Calculated properties

Task: estimate the HSE12 result for TiSn3SSe7 (space group P3m1) (at 3 GPa).
Answer: calculated minimum vertical band gap 1.263 eV

Task: estimate the r2SCAN meta-GGA result for praseodymium zinc phosphide (PrZn3P3) (space group P6_3/mmc, no. 194).
Answer: formation energy from the elements -0.72 eV/atom

Q: What does DFT (PBEsol) give for strontium zirconium oxide (Sr6ZrO8) (space group Fm-3m, no. 225) (+4.5% uniaxial strain along [111], other dimensions held)?
A: The lowest zone-center optical phonon frequency (negative if imaginary) is 55.53 cm^-1, the average high-frequency dielectric constant is 3.672, the directionally averaged long-wavelength refractive index is 1.916 and the optical anisotropy Δn (n_e − n_o) is 0.019.

Q: What does r²SCAN+U+rVV10 give for potassium molybdenum chloride (KMoCl6) (space group C2/c, no. 15)?
A: The electron effective mass m_n* (density of states) is 2.8 m₀, the N_c at room temperature is 1.1e+20 per cm³, the energy offset of the next same-spin conduction band is 0.17 eV, the hole effective mass is 13 m₀, the hole DOS mass m_dh is 12 m₀ and the hole effective density of states (Nv) at room temperature is 1.1e+21 per cm³.

Q: What does r2SCAN meta-GGA give for lanthanum nickel silicide (LaNiSi) (space group P6_3/mmc, no. 194)?
A: The average Bader volume of La is 22.2 Å^3, the average Bader volume of Ni is 18.1 Å^3 and the average Bader volume of Si is 21.4 Å^3.

Q: What does HSE06 with spin–orbit coupling give for free holes in HP-clinoenstatite MgSiO3?
A: The S at carrier concentration 1e+18 cm⁻³ and T = 600 K is 779 μV K⁻¹, the S at carrier concentration 1e+19 cm⁻³ and T = 600 K is 581 μV K⁻¹, the S at carrier concentration 1e+20 cm⁻³ and T = 600 K is 383 μV K⁻¹ and the S at carrier concentration 1e+21 cm⁻³ and T = 600 K is 188 μV K⁻¹.

Q: What does r2SCAN meta-GGA give for conichalcite CaCuAsO5H (at 300 K)?
A: The frequency at 50% cumulative lattice thermal conductivity is 62 cm^-1 and the frequency at 90% cumulative lattice thermal conductivity is 129 cm^-1.

Q: What does r2SCAN meta-GGA give for strontium copper silicide (SrCuSi2) (space group Pnma, no. 62)?
A: The PDOS(E_F) of strontium 4d orbitals per eV per atom of Sr is 0.35, the PDOS(E_F) of copper 3d orbitals per eV per atom of Cu is 0.13 and the PDOS(E_F) of silicon 3p orbitals per eV per atom of Si is 0.30.

Q: What does r2SCAN meta-GGA give for intermetallic VMoRhPt (space group Pmmm, no. 47)?
A: The hyperbolic bandwidth is 0.00 eV and the average interband dielectric loss factor ε″ over the 800–2500 nm band is 40.

Q: What does r2SCAN meta-GGA give for intermetallic YRh2Bi2 (space group Pmmn, no. 59)?
A: The average Bader volume of Y is 15.3 Å^3, the average Bader volume of Rh is 21.7 Å^3 and the average Bader volume of Bi is 26.8 Å^3.

Task: estimate the r²SCAN+U+rVV10 result for a (010)-oriented surface of potassium cobalt chloride (K2CoCl4) (space group P2_1/c, no. 14) (Cl-terminated, with KCl beneath).
Answer: magnetic moment within the atomic spheres of the uppermost Co atoms 2.57 μ_B

Task: estimate the r²SCAN+U result for potassium lanthanum plutonium chloride (KLaPuCl6) (space group P-31c, no. 163).
Answer: magnitude of e²qQ/h at the La site 19.1 MHz, highest nuclear quadrupole resonance frequency of lanthanum 4.08 MHz, principal component of the electric field gradient at the chlorine site -2.91 ×10²¹ V/m², Cl-site field-gradient asymmetry parameter 0.07, magnitude of e²qQ/h at the Cl site 5.75 MHz and highest nuclear quadrupole resonance frequency of chlorine 2.88 MHz

Q: What does r²SCAN and r²SCAN+rVV10 give for indium sulfide (In2S3) (space group P6_1, no. 169)?
A: The ε_s is 10.1.
Experimentally, In2S3 (I41/amd) has a static permittivity of 13.5.

Task: estimate the HSE06 with spin-orbit coupling where it matters, over all directions result for InAl2N3 (space group Cmc21).
Answer: electron effective mass 0.29 m₀

Task: estimate the r2SCAN meta-GGA result for intermetallic Rh6IrGa (space group P4/mmm, no. 123).
Answer: average interband dielectric loss factor ε″ over the 800–2500 nm band 95

Q: What does r2SCAN meta-GGA give for the (10-14) surface of NaLu2F7 (space group R-3m)?
A: The surface energy γ is 0.56 J m-2.

Q: What does DFT (PBEsol) give for MnInGaTe4 (space group I-4) (on the lattice of MgInGaTe4)?
A: The lowest zone-center optical phonon frequency (negative if imaginary) is 48.68 cm^-1.

Q: What does r²SCAN+rVV10 give for MoSn2S2Se4 (space group P-3m1, no. 164) (remark: without LO-TO splitting)?
A: The highest-frequency Γ mode without LO–TO splitting is 288 cm^-1.

Q: What does r2SCAN meta-GGA give for SiCN2 (space group Pmn21)?
A: The V/N is 8.9 Å³ per atom.

Q: What does r²SCAN+rVV10 with HSE06 band edges give for the cubic CoSi2(111)/cubic CaO(100) interface (remark: this method failed a lab check: a barrier's change between two metals on one substrate)?
A: The electron barrier height is 1.81 eV and the hole barrier height is 3.50 eV.

Task: estimate the r2SCAN meta-GGA result for intermetallic FePd8Cu2 (space group C2/m, no. 12).
Answer: formation energy from the elements -0.10 eV/atom

Task: estimate the r²SCAN+U result for lead bismuth plutonium oxide (PbBiPuO6) (space group P-31c, no. 163).
Answer: average Bader volume of Pb 22.5 Å^3, average Bader volume of Bi 18.9 Å^3, average Bader volume of Pu 13.3 Å^3 and average Bader volume of O 15.5 Å^3

Task: estimate the r2SCAN meta-GGA result for a (30-2)-oriented surface of calcium magnesium nickel oxide (Ca3MgNi8O16) (space group Pm, no. 6).
Answer: surface energy γ 1.44 J m-2

Task: estimate the r2SCAN meta-GGA result for ytterbium hydride (YbH2) (space group Fm-3m, no. 225).
Answer: N(E_F) 1.13 per eV per atom